film of orthorhombic Cu2CdSiSe4(010) on orthorhombic YF3(101)
functional: r2SCAN+rVV10
interfacial work of separation: 0.45 J/m2
closest atomic contact across the interface: 2.20 Å
interfacial dipole energy: -0.04 eV

P-3m1 PtSe2(0001) on Pnma YScO3(110)
functional: r2SCAN+rVV10
remark: this method failed a lab check: work of separation
interfacial work of separation: 0.365 J/m2

R-3c Zr3O(0001) on Pm-3n V3Si(111)
functional: r2SCAN+rVV10
interfacial work of separation: 4.39 J/m2
closest atomic contact across the interface: 2.61 Å
contact potential difference Φ(Zr3O) − Φ(V3Si): 0.281 eV

Y(0001) on top of IrO2(110)
functional: r2SCAN+rVV10
remark: this method failed its lab check
interfacial work of separation: 5.97 J/m2
work of adhesion Wad (at most 2γ_metal): 2.42 J/m2
contact angle (CA): 0 deg

film of cubic ErMg(110) on cubic SiGe(110)
functional: r2SCAN+rVV10
remark: this method failed a lab check: work of separation
interfacial work of separation: 2.88 J/m2

film of tetragonal Hf3Si2(100) on cubic YPt2(110)
functional: r2SCAN+rVV10
interfacial work of separation: 3.98 J/m2
closest atomic contact across the interface: 2.37 Å
contact potential difference Φ(Hf3Si2) − Φ(YPt2): -0.97 eV

P42/mnm MoO2(100) on I41/amd YSi2(001)
functional: r2SCAN+rVV10
interfacial work of separation: 1.95 J/m2
closest atomic contact across the interface: 1.64 Å
contact potential difference Φ(MoO2) − Φ(YSi2): 1.69 eV

film of tetragonal BaNb7O9(001) on cubic Cu(111)
functional: r2SCAN+rVV10
interfacial work of separation: 1.34 J/m2
closest atomic contact across the interface: 2.30 Å
contact potential difference Φ(BaNb7O9) − Φ(Cu): -1.73 eV